Calculated properties

Task: estimate the DFT-HSE06 result for O on C's site next to O on C's site in C [Fd-3m].
Answer: total spin moment for q = +2 0 Bohr magnetons, total spin moment for q = +1 1 Bohr magnetons, total spin moment for q = -1 1 Bohr magnetons and total spin moment for q = -2 0 Bohr magnetons

Q: What does DFT-HSE06 give for a strontium-on-hafnium substitution next to an yttrium-on-hafnium substitution (SrHf–YHf) in hafnium zirconium oxide (HfZrO4) [Pc] (ordered alloy)?
A: The total spin moment for q = 0 is 1 Bohr magnetons, the total spin moment for q = -1 is 0 Bohr magnetons and the total spin moment for q = -3 is 0 Bohr magnetons.

Q: What does DFT-HSE06 give for a phosphorus-on-tellurium substitution next to a phosphorus-on-tellurium substitution (PTe–PTe) in zinc-blende ZnTe (remark: another spin is within 0.1 eV)?
A: The total spin moment for q = 0 is 0 Bohr magnetons.

Task: estimate the DFT-HSE06 result for a silicon-on-hafnium substitution next to a zirconium-on-hafnium substitution (SiHf–ZrHf) in orthorhombic hafnium oxide (HfO2) [Pca21].
Answer: total spin moment for q = +1 1 Bohr magnetons, total spin moment for q = 0 0 Bohr magnetons, total spin moment for q = -1 1 Bohr magnetons and total spin moment for q = -2 0 Bohr magnetons

Q: What does DFT-HSE06 give for substitutional nitrogen next to substitutional zinc (NSi–ZnSi) in c-Si?
A: The total spin moment for q = 0 is 1 Bohr magnetons and the total spin moment for q = -1 is 0 Bohr magnetons.

Q: What does DFT-HSE06 give for Li on Ga's site next to N on O's site in β-Ga2O3 [C2/m]?
A: The total spin moment for q = +3 is 0 Bohr magnetons, the total spin moment for q = +2 is 1 Bohr magnetons, the total spin moment for q = +1 is 2 Bohr magnetons, the total spin moment for q = 0 is 1 Bohr magnetons, the total spin moment for q = -2 is 1 Bohr magnetons and the total spin moment for q = -3 is 0 Bohr magnetons.

Q: What does DFT-HSE06 give for a sodium-on-zinc substitution next to a silicon-on-zinc substitution (NaZn–SiZn) in wurtzite ZnO?
A: The total spin moment for q = +1 is 0 Bohr magnetons.

Task: estimate the DFT-HSE06 result for an aluminum-on-zirconium substitution next to a fluorine-on-oxygen substitution (AlZr–FO) in monoclinic ZrO2.
Answer: total spin moment for q = +1 1 Bohr magnetons and total spin moment for q = 0 0 Bohr magnetons

Task: estimate the DFT-HSE06 result for a zinc-on-gallium substitution next to a hydrogen interstitial (Zn(Ga)–H(i)) in zinc-blende GaSb.
Answer: total spin moment for q = 0 0 Bohr magnetons

Task: estimate the DFT-HSE06 result for a silicon-on-lanthanum substitution next to an oxygen-site vacancy (SiLa–VO) in hexagonal La2O3 [P-3m1].
Answer: total spin moment for q = +3 0 Bohr magnetons, total spin moment for q = +2 1 Bohr magnetons, total spin moment for q = +1 0 Bohr magnetons and total spin moment for q = -1 0 Bohr magnetons

Task: estimate the DFT-HSE06 result for a beryllium-on-gallium substitution next to a zinc-on-gallium substitution (BeGa–ZnGa) in wurtzite GaN [P63mc] (remark: the host may rearrange around Be_Ga–Zn_Ga(+1)).
Answer: total spin moment for q = +1 1 Bohr magnetons

Q: What does DFT-HSE06 give for a carbon-on-silicon substitution (CSi) in beta-Si3N4 [P63/m]?
A: The total spin moment for q = +1 is 1 Bohr magnetons, the total spin moment for q = 0 is 0 Bohr magnetons and the total spin moment for q = -2 is 0 Bohr magnetons.

Q: What does DFT-HSE06 give for an indium-on-zinc substitution next to a hydrogen interstitial (In(Zn)–H(i)) in zinc-blende ZnSe [F-43m]?
A: The total spin moment for q = +2 is 0 Bohr magnetons and the total spin moment for q = 0 is 0 Bohr magnetons.

Q: What does DFT-HSE06 give for Si on Ga's site next to Zn on Ga's site in InGaZnO4 [P2/m] (an ordered alloy)?
A: The total spin moment for q = +1 is 1 Bohr magnetons and the total spin moment for q = 0 is 0 Bohr magnetons.

Task: estimate the DFT-HSE06 result for a magnesium-on-copper substitution next to a zinc-on-copper substitution (MgCu–ZnCu) in cuprite Cu2O.
Answer: total spin moment for q = +2 0 Bohr magnetons

Q: What does DFT-HSE06 give for F on O's site next to a vacancy of O in cubic Y2O3 [Ia-3]?
A: The total spin moment for q = +3 is 0 Bohr magnetons, the total spin moment for q = +2 is 1 Bohr magnetons, the total spin moment for q = +1 is 0 Bohr magnetons, the total spin moment for q = 0 is 1 Bohr magnetons and the total spin moment for q = -2 is 1 Bohr magnetons.

Task: estimate the DFT-HSE06 result for an oxygen-on-carbon substitution next to a titanium-on-silicon substitution (OC–TiSi) in 4H-SiC (remark: another spin is within 0.1 eV).
Answer: total spin moment for q = 0 0 Bohr magnetons

Task: estimate the DFT-HSE06 result for an oxygen-on-selenium substitution next to a phosphorus-on-selenium substitution (OSe–PSe) in 2H-WSe2.
Answer: total spin moment for q = 0 1 Bohr magnetons and total spin moment for q = -1 0 Bohr magnetons

Task: estimate the DFT-HSE06 result for a carbon-on-nitrogen substitution next to a zinc-on-aluminum substitution (CN–ZnAl) in 2H-AlN (remark: C_N–Zn_Al(+3) has rearranged away from the named sites).
Answer: total spin moment for q = +3 1 Bohr magnetons

Q: What does DFT-HSE06 give for a fluorine-on-oxygen substitution next to an oxygen-site vacancy (FO–VO) in α-Al2O3 [R-3c]?
A: The total spin moment for q = +3 is 0 Bohr magnetons, the total spin moment for q = +2 is 1 Bohr magnetons, the total spin moment for q = +1 is 0 Bohr magnetons, the total spin moment for q = 0 is 1 Bohr magnetons and the total spin moment for q = -1 is 0 Bohr magnetons.

Task: estimate the DFT-HSE06 result for S on N's site next to a vacancy of N in BN [F-43m] (remark: S_N–v_N(0) can rearrange into a lower defect; S_N–v_N can rearrange into a lower defect).
Answer: total spin moment for q = 0 0 Bohr magnetons

Task: estimate the DFT-HSE06 result for a fluorine-on-oxygen substitution next to a zinc-on-indium substitution (FO–ZnIn) in bixbyite In2O3.
Answer: total spin moment for q = +1 1 Bohr magnetons and total spin moment for q = 0 0 Bohr magnetons

Task: estimate the DFT-HSE06 result for an aluminum-on-silicon substitution next to an oxygen-on-nitrogen antisite defect (AlSi–ON) in sinoite (Si2N2O).
Answer: total spin moment for q = +1 1 Bohr magnetons and total spin moment for q = 0 0 Bohr magnetons

Q: What does DFT-HSE06 give for a silicon-on-arsenic substitution next to a silicon-on-gallium substitution (SiAs–SiGa) in zinc-blende GaAs [F-43m]?
A: The total spin moment for q = 0 is 0 Bohr magnetons.